DFT results

RhPt in C2/m was studied in r2SCAN meta-GGA, where its convex hull distance ΔE_hull equals 8 meV per atom, its cohesive energy equals 5.58 eV/atom, its density of states at the Fermi energy equals 1.64 per eV per atom, its Sommerfeld constant without mass enhancement equals 7.72 mJ/(mol K²), its mass density equals 17.06 g cm⁻³ and its formation energy with SOC equals -0.027 eV/atom.
Within PBEsol with spin–orbit coupling, α-WC is found to have an electron–phonon mass-enhancement parameter λ of 0.15, a percentage of the electron-phonon coupling constant λ from the three lowest branches of 45 %, a superconducting critical temperature Tc of 0.00 K, a superconducting Tc from anisotropic theory of 0.00 K, a phonon-enhanced Sommerfeld coefficient of 0.83 mJ/(K² mol of formula units) and a N_↑(EF) + N_↓(EF) of 0.15 per eV per atom. In the lab, it shows a Sommerfeld coefficient of 0.79 mJ/(mol K²). In the lab, WC (fcc, Fm-3m) shows a superconducting temperature of 10 K.
NiW₂O₆ (nickel tungsten oxide) in P4₂/mnm, No. 136 was studied in PET-OMat, harmonic, at constant volume, on a structure that the potential relaxed and DFT didn't, where its harmonic vibrational heat capacity at T = 298 K using a machine-learning force field (MLFF) equals 169.2 J/(mol K).
Within PET-MAD, harmonic, on a structure that the potential relaxed and DFT didn't, YMgAuO₃ (yttrium magnesium gold oxide) in R3m, No. 160 is found to have an upper-to-lower edge frequency ratio of the lowest phonon band gap (machine-learning potential, 1 if no gap) of 1, a ZPE (MLIP) of 58.1 meV per atom and a vibrational entropy at 298 K by a learned potential of 141.6 J/(mol K).
Within r2SCAN meta-GGA, Y2RuAl3 in P63/mmc is found to have a convex hull distance ΔE_hull of 0.0 meV per atom, a cohesive energy of 4.89 eV/atom, a density of states at the Fermi energy of 0.46 per eV per atom, a Sommerfeld constant without mass enhancement of 6.54 mJ/(mol K²) and a mass density of 5.19 g cm⁻³.
Mg2Rh2Zn in P4/mbm was studied in r2SCAN meta-GGA, where its convex hull distance ΔE_hull equals 27 meV per atom, its cohesive energy equals 3.59 eV/atom, its density of states at the Fermi energy equals 0.37 per eV per atom, its Sommerfeld constant without mass enhancement equals 4.40 mJ/(mol K²) and its mass density equals 6.62 g cm⁻³.
Within a learned potential, harmonic, on a structure that the potential relaxed and DFT didn't, Ti₂V₂C₃ (titanium vanadium carbide) in R3̄m, No. 166 is found to have an upper-to-lower edge frequency ratio of the lowest phonon band gap (machine-learning potential, 1 if no gap) of 1.25, a ZPE (MLIP) of 81.0 meV per atom and a vibrational entropy at 298 K by a learned potential of 95.2 J/(mol K).
Within r2SCAN meta-GGA, Ti₄Co₇Ge₆ (titanium cobalt germanide) in Im3̄m, No. 229 is found to have a heat capacity per unit mass at 300 K of 0.384 J/(g K) and a molar electronic heat capacity Ce of 5 J/(mol K).
Within r2SCAN meta-GGA, the V-Ga compound VGa in P2₁/m, No. 11 is found to have a convex hull distance ΔE_hull of 0.0 meV per atom, a cohesive energy of 4.06 eV/atom, a density of states at the Fermi energy of 0.14 per eV per atom, a Sommerfeld constant without mass enhancement of 0.66 mJ/(mol K²) and a mass density of 6.96 g cm⁻³.
MgFeSiO₄ olivine was studied in harmonic phonons in HSE06 (with PBEsol+U's Born charges), where its S_vib (298 K, HSE06) equals 109.2 J/(mol K), its heat capacity at 298 K in the harmonic approximation (HSE06) equals 121.1 J/(mol K), its first phononic band gap edge ratio ω_top/ω_bottom from HSE06 (1 when there is no gap) equals 1.02, its highest Γ-point phonon frequency without LO-TO splitting (HSE06) equals 986 1/cm, its HSE06 most negative phonon frequency (0 if no imaginary modes) equals 0 1/cm and its lowest HSE06 optical phonon frequency at Γ (negative if imaginary) equals 51 1/cm.
Within PBEsol+DMFT, the (0001) surface of TaCo3 in P63/mmc (8.2 Å film) is found to have a linear specific heat coefficient γ of 31.684 mJ/(mol K²).
the Li-Pt-Ga compound LiPtGa₂ in Fm3̄m, No. 225 was studied in r2SCAN meta-GGA, where its convex hull distance ΔE_hull equals 14 meV per atom, its cohesive energy equals 3.89 eV/atom, its density of states at the Fermi energy equals 0.21 per eV per atom, its Sommerfeld constant without mass enhancement equals 2.04 mJ/(mol K²), its mass density equals 9.98 g cm⁻³ and its formation energy with SOC equals -0.643 eV/atom.
Within r2SCAN+rVV10, AgTi₄Te₈ (silver titanium telluride) in F4̄3m, No. 216 is found to have a convex hull distance ΔE_hull of 61 meV per atom, a cohesive energy of 4.00 eV/atom, a density of states at the Fermi energy of 0.25 per eV per atom, a Sommerfeld constant without mass enhancement of 7.7 mJ/(mol K²), a mass density of 6.01 g cm⁻³ and a formation energy with SOC of -0.701 eV/atom.
ordered Mg₀.₅Hg₀.₅O in R3̄m, No. 166 was studied in r2SCAN, harmonic, at constant volume, where its harmonic heat capacity at 298 K by r2SCAN equals 39.8 J/(mol K).
Within PBEsol+DMFT, Co₄CuSe₈ (cobalt copper selenide) in F4̄3m, No. 216 (biaxial ε∥ = -0.5%, (111) plane) is found to have a linear specific heat coefficient γ of 24.74 mJ/(mol K²).
Ba₂MnSnSe₅ (barium manganese tin selenide) in Cmc2₁, No. 36 was studied in r2SCAN+rVV10, where its convex hull distance ΔE_hull equals 67 meV per atom, its cohesive energy equals 4.16 eV/atom, its density of states at the Fermi energy equals 0.14 per eV per atom, its Sommerfeld constant without mass enhancement equals 2.97 mJ/(mol K²), its mass density equals 5.43 g cm⁻³ and its formation energy with SOC equals -1.396 eV/atom.
(Al₂O₃)₀.₃₁₅(SiO₂)₀.₆₀₁(P₂O₅)₀.₀₈₄ glass was studied in r2SCAN+rVV10 (remark: a learned potential made the glass), where its vibrational entropy at 300 K equals 1.68 k_B per atom and its ZPE equals 99.8 meV per atom.
Within r2SCAN, quasi-harmonic to first order, at constant pressure, with the electrons' part, if any, elpasolite K₂NaFeF₆ is found to have a constant-pressure heat capacity Cp at 300 K computed with the r2SCAN functional of 230 J/(mol K).
PdPtB (palladium platinum boride) in Pmn2₁, No. 31 was studied in r2SCAN meta-GGA, where its convex hull distance ΔE_hull equals 11 meV per atom, its cohesive energy equals 5.63 eV/atom, its density of states at the Fermi energy equals 0.26 per eV per atom, its Sommerfeld constant without mass enhancement equals 1.83 mJ/(mol K²), its mass density equals 13.37 g cm⁻³ and its formation energy with SOC equals -0.280 eV/atom.
Cs₃Na₂HgF₉ (cesium sodium mercury fluoride) in P3̄m1, No. 164 was studied in r2SCAN meta-GGA, where its convex hull distance ΔE_hull equals 10 meV per atom, its cohesive energy equals 3.21 eV/atom, its density of states at the Fermi energy equals 0.61 per eV per atom, its Sommerfeld constant without mass enhancement equals 21.4 mJ/(mol K²), its mass density equals 4.97 g cm⁻³ and its formation energy with SOC equals -2.375 eV/atom.
Within r2SCAN meta-GGA, Ca₂Ag₂F₇ (calcium silver fluoride) in C2/m, No. 12 is found to have a convex hull distance ΔE_hull of 107 meV per atom, a cohesive energy of 4.25 eV/atom, a density of states at the Fermi energy of 0.26 per eV per atom, a Sommerfeld constant without mass enhancement of 6.7 mJ/(mol K²) and a mass density of 4.35 g cm⁻³.
Within r2SCAN meta-GGA, Sc₂Ru₅InSi₂ (scandium ruthenium indium silicide) in P4/mbm, No. 127 is found to have a convex hull distance ΔE_hull of 5 meV per atom, a cohesive energy of 5.76 eV/atom, a density of states at the Fermi energy of 0.63 per eV per atom, a Sommerfeld constant without mass enhancement of 14.9 mJ/(mol K²) and a mass density of 8.20 g cm⁻³.
CaPdTe (calcium palladium telluride) in P6₃/mmc, No. 194 was studied in r2SCAN meta-GGA, where its convex hull distance ΔE_hull equals 79 meV per atom, its cohesive energy equals 4.02 eV/atom, its density of states at the Fermi energy equals 0.004 per eV per atom, its Sommerfeld constant without mass enhancement equals 0.027 mJ/(mol K²), its mass density equals 6.29 g cm⁻³ and its formation energy with SOC equals -1.194 eV/atom.
Within r2SCAN meta-GGA, Ba3CaSn2 in Ibam is found to have a vibrational entropy at 50 K of 68.4 J/(mol K), a vibrational entropy at 100 K of 147.0 J/(mol K), a vibrational entropy at 200 K of 243.0 J/(mol K), a vibrational entropy at 298 K of 301.2 J/(mol K), a vibrational entropy at 600 K of 405.0 J/(mol K) and a vibrational entropy at 1000 K of 481.2 J/(mol K).
Within r2SCAN+rVV10, ordered SnSe₁.₅S₀.₅ in Pm, No. 6 is found to have a vibrational entropy at 50 K of 14.4 J/(mol K), a vibrational entropy at 100 K of 39.9 J/(mol K), a vibrational entropy at 200 K of 81.0 J/(mol K), a vibrational entropy at 298 K of 108.3 J/(mol K), a vibrational entropy at 600 K of 159.3 J/(mol K) and a vibrational entropy at 1000 K of 197.1 J/(mol K).
YRuRhGe₂ (yttrium ruthenium rhodium germanide) in I4̄m2, No. 119 was studied in r2SCAN meta-GGA, where its convex hull distance ΔE_hull equals 0.0 meV per atom, its cohesive energy equals 5.58 eV/atom, its density of states at the Fermi energy equals 0.35 per eV per atom, its Sommerfeld constant without mass enhancement equals 4.10 mJ/(mol K²) and its mass density equals 8.31 g cm⁻³.
the Y-Fe-Sn compound Y₂FeSn₄ in Amm2, No. 38 (double counting: fixed, bands: r2scan, kelvin: 600) was studied in r2SCAN+DMFT at 600 K with a fixed double counting, where its magnetic-ion share of the DMFT DOS at the gap edge where that share is smaller (0 if gapless or if a wide band sets the gap) equals 0.00 % and its electronic heat capacity coefficient by DMFT equals 26.6 mJ/(mol K²).
amorphous Si66Ca34 oxynitride with 52% N was studied in r2SCAN+rVV10 (remark: a learned potential made the glass), where its vibrational entropy at 300 K equals 1.74 k_B per atom and its ZPE equals 94.4 meV per atom.
Within r2SCAN meta-GGA, TiNbZn4 in Pmmm is found to have a convex hull distance ΔE_hull of 102 meV per atom, a cohesive energy of 2.99 eV/atom, a density of states at the Fermi energy of 0.51 per eV per atom, a Sommerfeld constant without mass enhancement of 7.20 mJ/(mol K²) and a mass density of 7.37 g cm⁻³.
the Co-Ga compound CoGa₂ in P4/mmm, No. 123 was studied in PBEsol+DMFT, where its linear specific heat coefficient γ equals 4.755 mJ/(mol K²).
Within r2SCAN+rVV10, LaInAs in P4/nmm is found to have a convex hull distance ΔE_hull of 54 meV per atom, a cohesive energy of 4.48 eV/atom, a density of states at the Fermi energy of 0.30 per eV per atom, a Sommerfeld constant without mass enhancement of 2.13 mJ/(mol K²) and a mass density of 6.45 g cm⁻³.
Within r2SCAN meta-GGA, CuMgVO₄ (copper magnesium vanadium oxide) in Cmcm, No. 63 is found to have a volume V at T = 300 K of 11.15 A^3/atom, a theoretical density at a temperature of 300 K of 4.32 g cm⁻³, a B_static of 130 GPa, an incompressibility at 0 K of 125 GPa, an incompressibility at 300 K of 121 GPa and a heat capacity at constant pressure (T = 300 K) of 135.8 J/(mol K).